Calculated properties

Q: What does r²SCAN+rVV10 give for I-AuBr?
A: The me* is 0.20 m_e.

Task: estimate the r²SCAN+U result for FeCaGe2O6 (#15).
Answer: me* 0.41 m_e

Task: estimate the r²SCAN+U result for Ni9ZnO10 (#2).
Answer: me* 0.34 m_e

Q: What does AM05 give for AlPO2Se2 (#1)?
A: The me* is 0.83 m_e.

Task: estimate the r2SCAN result for TiAg2TeO6 (#146).
Answer: me* 0.50 m_e

Task: estimate the r²SCAN+rVV10 result for GdCeCs2S4 (#164).
Answer: me* 0.64 m_e

Task: estimate the vdW-DF3-opt2 result for CsCuC2 (P4/mmm).
Answer: me* 0.44 m_e

Q: What does BEEF-vdW give for Ba3La4O9 (R3)?
A: The me* is 0.66 m_e.

Q: What does r2SCAN give for In2F3 (#2)?
A: The me* is 0.24 m_e.

Task: estimate the r²SCAN+rVV10 result for Tl2CdSiS4 (I-42m).
Answer: me* 0.41 m_e

Q: What does PBEsol give for Na2Y2S2TeSe (#38)?
A: The me* is 0.36 m_e.

Q: What does PBEsol give for TaLiO3 (#62)?
A: The me* is 1.00 m_e.

Task: estimate the HSEsol result for C4H9N7 (#11) (at a pressure of 6 GPa) (remark: doubtful).
Answer: me* 2.26 m_e

Q: What does r²SCAN+rVV10 give for Tl2PdBrCl3 (Amm2)?
A: The me* is 0.86 m_e.

Q: What does r²SCAN+U give for W2CrYO8 (#13)?
A: The me* is 1.50 m_e.

Task: estimate the r²SCAN+U result for MgV2O5 (Cmcm).
Answer: me* 5.70 m_e

Task: estimate the r²SCAN+D3(BJ) result for Ti2HfS6 (#12) (lattice parameters set to HfZr2S6 values) (remark: doubtful).
Answer: me* 1.15 m_e

Task: estimate the r2SCAN result for Hg3O5As (#14).
Answer: me* 0.86 m_e

Q: What does SCAN give for TaYCdSrO6 (#216) (lattice parameters set to SrMgYTaO6 values)?
A: The me* is 0.71 m_e.

Q: What does r2SCAN give for AcRbF4 (#123)?
A: The me* is 0.53 m_e.

Task: estimate the r²SCAN+rVV10 result for Cd3CaRb4Br12 (#229).
Answer: me* 0.29 m_e

Q: What does HSE06+D3(BJ) give for C2H6Hg2O6S2 (#15)?
A: The me* is 0.63 m_e.

Task: estimate the r²SCAN+U result for MnV(PO4)2F2 (P-1).
Answer: me* 2.10 m_e

Task: estimate the OFR2 result for Zn2Cd2SeS3 (P1).
Answer: me* 0.13 m_e

Task: estimate the HSE06 result for AgLa5S8 (#82) ((100) plane strained biaxially by +0.8%).
Answer: me* 0.72 m_e

Task: estimate the rVV10 result for C2H4P4 (#9) (at a pressure of 3 GPa).
Answer: me* 0.56 m_e

Task: estimate the r²SCAN-L result for YHI2 (#194).
Answer: me* 0.83 m_e

Q: What does r2SCAN give for corundum-type In2O3?
A: The me* is 0.20 m_e.
As measured, In2O3 (Ia-3) has an electron mass of 0.3 m_e (density-of-states).

Q: What does vdW-DF-cx give for PdTl2F3Br (#38) (sheared by +4.5% between the [001] and [100] axes)?
A: The me* is 0.92 m_e.

Task: estimate the HSE06 result for MoSc5N6 (#12).
Answer: me* 0.34 m_e

Task: estimate the r²SCAN+rVV10 result for C24H28N2O4 (#15).
Answer: me* 1.75 m_e

Task: estimate the r²SCAN+rVV10 result for Cr2Se2ICl (#25).
Answer: me* 0.60 m_e